{"formula": "CdAg2SiSeS3", "sg": "Cm", "xc": "a model fitted to full electron-phonon transport (PBEsol, on bands fitted to HSE06's, with spin-orbit coupling)", "peak power factor with electrons [μW/(cm K²)]": 5.1}